DFT results

crystal; space group; functional; result
tetragonal RuNb4Ge3; I4/mcm, no. 140; r2SCAN meta-GGA; volume of the unit cell (32 atoms) 514.9 Å³
Zn8S4Se3Te; Pm; DFT (PBE); "cell volume 360.0 Å³; number of atoms in the cell 16"
rhombohedral Ru2Ba3O8; R-3m, no. 166; CHGNet 0.3.0 (machine-learned potential); "unit cell volume (hexagonal axes) 687.2 Å³; number of atoms in the cell 39; volume per atom 17.62 Å³"
rhombohedral ordered Y2S1.5Te1.5; R3m, no. 160; PBE+D3(BJ); conventional cell volume (hexagonal axes, 30 atoms) 833.8 Å³
monoclinic Hf2CsTe4; P2/m, no. 10; r²SCAN+rVV10; unit cell volume (7 atoms) 262.9 Å³
wurtsalt ZrZnN2; -; HSE06 hybrid DFT; "unit cell volume 49.00 Å³; number of formula units Z 1"
Sc2NiRh; Fm-3m; r2SCAN meta-GGA; cell volume V (Z = 4) 258.4 Å³
tetragonal Zr2CTe2; I4/mmm, no. 139; rev-vdW-DF2; "volume of the unit cell 260.9 Å³; number of formula units Z 2"
monoclinic SnHfO4; P2/c, no. 13; r2SCAN meta-GGA; "cell volume 145.0 Å³; number of formula units Z 2"
tetragonal BiIn2Ca; P4/nmm, no. 129; r²SCAN+rVV10; "cell volume V 238.8 Å³; number of atoms in the cell 8"
ZB GaAs; -; r2SCAN meta-GGA; unit-cell volume (Z = 4) 181.8 Å³
La2Si2O7; C2/m; r²SCAN+rVV10; "unit cell volume 320.1 Å³; number of formula units Z 2; volume per atom 14.55 Å³"
rhombohedral Ga8Fe9Sc2; R-3m, no. 166; r2SCAN meta-GGA; unit cell volume (hexagonal axes, 57 atoms) 810.5 Å³
cubic AgLiPo; F-43m, no. 216; r²SCAN+rVV10; unit cell volume (12 atoms) 307.7 Å³
trigonal Fe3CrSb4; P-3m1, no. 164; r2SCAN meta-GGA; "volume of the unit cell (Z = 1) 153.4 Å³; volume per atom 19.18 Å³"
TiWGe2Si2; C2; r2SCAN meta-GGA; unit cell volume (Z = 2) 175.7 Å³